Simulation summary

Task: estimate the r2SCAN result for In5C3 in P-3m1.
Answer: volume of the unit cell (8 atoms) 151.0 Å³

Task: estimate the PBE result for Ca2AsI in R-3m.
Answer: conventional cell volume (hexagonal axes) 377.2 Å³, number of atoms in the cell 12 and volume per atom 31.43 Å³

Task: estimate the r2SCAN result for ScZn2Ge3 in R-3m.
Answer: cell volume (hexagonal axes) 706.7 Å³ and number of formula units Z 6

Task: estimate the MACE-MPA-0+D3(BJ) (machine-learned potential) result for InGaAlAs3 in P3m1.
Answer: unit cell volume 147.6 Å³ and number of formula units Z 1

Q: What does SCAN give for HfWSi4 in Amm2?
A: The cell volume is 177.0 Å³ and the number of atoms in the cell is 12.

Task: estimate the r2SCAN result for WMo in Fd-3m.
Answer: cell volume V 252.5 Å³, number of formula units Z 8 and volume per atom 15.78 Å³

Task: estimate the PBE+D4 result for CsP2BiSe6 in P2_1.
Answer: unit cell volume 584.7 Å³, number of atoms in the cell 20 and volume per atom 29.23 Å³

Task: estimate the PBE result for CoP3 in Im-3.
Answer: unit cell volume (Z = 8) 460.5 Å³

Q: What does PBEsol give for A15 V3Pd in Pm-3n?
A: The unit-cell volume is 107.2 Å³, the number of formula units Z is 2 and the volume per atom is 13.40 Å³.

Task: estimate the PBEsol result for V2Se3 in R-3.
Answer: unit-cell volume (hexagonal axes, 30 atoms) 531.3 Å³ and volume per atom 17.71 Å³

Q: What does r2SCAN give for Sr2Pt4In3 in Cmce?
A: The cell volume (Z = 4) is 777.6 Å³ and the volume per atom is 21.60 Å³.

Task: estimate the r2SCAN+rVV10 result for InAlO2 in Ima2.
Answer: conventional cell volume 223.7 Å³ and number of atoms in the cell 16